{"compound": "PbSe2", "space_group": "Pnnm", "method": "LDA", "median photon energy of the optical transitions [eV]": 2.125}
{"compound": "orthorhombic AlHg2CuTe4", "space_group": "No. 31", "system": "-3% [100] uniaxial strain, lateral dimensions fixed", "method": "PBEsol", "median photon energy of the optical transitions [eV]": 3.286, "E_strain [meV atom⁻¹]": 6.668, "uniaxial stress (+ tensile, − compressive) [GPa]": -2.325}
{"compound": "monoclinic Ti2HfS6", "space_group": "No. 12", "method": "rev-vdW-DF2", "median photon energy of the optical transitions [eV]": 1.987}
{"compound": "tetragonal ZrBaO3", "space_group": "No. 140", "system": "+2.25% shear deformation between [100] and [001]", "method": "optPBE-vdW", "median photon energy of the optical transitions [eV]": 7.966, "E_strain [meV atom⁻¹]": 1.888, "shearing stress (τ) [GPa]": 1.834}
{"compound": "orthorhombic ZnP2", "space_group": "No. 33", "method": "HSE06", "median photon energy of the optical transitions [eV]": 5.435}
{"compound": "tetragonal GaAu2AsSe4", "space_group": "No. 82", "method": "SCAN+rVV10", "median photon energy of the optical transitions [eV]": 2.116}
{"compound": "anatase TiO2", "system": "-1% [100] uniaxial strain", "method": "MS0", "median photon energy of the optical transitions [eV]": 6.113, "E_strain [meV atom⁻¹]": 1.079, "uniaxial stress (+ tensile, − compressive) [GPa]": -2.788}